Within r2SCAN+rVV10, PbSr5B2N4 (I4/mmm, no. 139) is found to have a cell volume V (24 atoms) of 464.4 Å³ and a volume per atom of 19.35 Å³.
Within r2SCAN, GaLaBa (P4/nmm, no. 129) is found to have a cell volume V (6 atoms) of 220.7 Å³ and a volume per atom of 36.78 Å³.
Within r2SCAN, FeSrSi (P-6m2, no. 187) is found to have a cell volume V (3 atoms) of 71.19 Å³ and a volume per atom of 23.73 Å³.
ordered LaIn0.5Ga0.5 (Fm-3m, no. 225) was studied in PBEsol, where its cell volume V equals 442.8 Å³ and its number of atoms in the cell equals 16.
Zn2Rh (I4/mmm, no. 139) was studied in r2SCAN, where its cell volume V (6 atoms) equals 80.76 Å³ and its volume per atom equals 13.46 Å³.
C6I6 (P2_1/c, no. 14) was studied in r2SCAN+D3(BJ), where its cell volume V (24 atoms) equals 610.3 Å³.
Within r2SCAN, GaMn4V3 (Pmmm, no. 47) (remark: doubtful) is found to have a cell volume V (8 atoms) of 108.6 Å³.
Within optB88-vdW, cubic BAs (F-43m, no. 216) is found to have a cell volume V (Z = 4) of 112.0 Å³.
Ti2O (Cmcm, no. 63) was studied in MACE-MPA-0 (machine-learned potential), where its cell volume V equals 143.1 Å³ and its number of atoms in the cell equals 12.
Within r2SCAN, TaTe4 (P4/mcc) is found to have a cell volume V (10 atoms) of 303.0 Å³ and a volume per atom of 30.30 Å³.
Within LAK, Bi2Au3K2Cs (R-3m, no. 166) is found to have a cell volume V (hexagonal axes) of 859.8 Å³ and a number of atoms in the cell of 24.
Within PET-OMat-S (machine-learned potential), TlZr (P4/nmm, no. 129) is found to have a cell volume V of 97.03 Å³, a number of formula units Z of 2 and a volume per atom of 24.26 Å³.
AuAgCd2 (Fm-3m) was studied in PBEsol, where its cell volume V equals 291.2 Å³ and its number of formula units Z equals 4.
Within PET-OMat-S (machine-learned potential), Ga5InP3Sb3 (Pm, no. 6) is found to have a cell volume V of 313.3 Å³, a number of atoms in the cell of 12 and a volume per atom of 26.11 Å³.
K9NTe3 (Pm-3m, no. 221) was studied in r2SCAN, where its cell volume V equals 479.2 Å³ and its number of formula units Z equals 1.
CsNaCd2Sb2 (P-3m1) was studied in MACE-MPA-0 (machine-learned potential), where its cell volume V (6 atoms) equals 200.6 Å³ and its volume per atom equals 33.44 Å³.
Within HSE06, Tl7KS8O24F8 (Cm, no. 8) is found to have a cell volume V of 1668 Å³ and a number of formula units Z of 2.
Within PBEsol, YSm2Mg (P4mm, no. 99) is found to have a cell volume V of 122.7 Å³ and a number of formula units Z of 1.
Sn4S5 (I4/m, no. 87) was studied in PET-OMAD-S (machine-learned potential), where its cell volume V equals 426.0 Å³ and its number of formula units Z equals 2.
In4SbAs2P (P-42m, no. 111) was studied in GFN1-xTB (tight binding), where its cell volume V equals 233.3 Å³ and its number of atoms in the cell equals 8.
Within r2SCAN, GaLiRb2F6 (P-3m1, no. 164) is found to have a cell volume V of 150.2 Å³ and a number of atoms in the cell of 10.
Hf2Se3S3 (Pm, no. 6) was studied in r2SCAN+D4, where its cell volume V equals 176.3 Å³, its number of formula units Z equals 1 and its volume per atom equals 22.04 Å³.
AgPt6Mg (Fm-3m, no. 225) was studied in rSCAN, where its cell volume V (Z = 4) equals 494.9 Å³ and its volume per atom equals 15.47 Å³.
Within PBE, ordered Sn1.5Ge0.5C (Cmc2_1, no. 36) is found to have a cell volume V (24 atoms) of 484.4 Å³.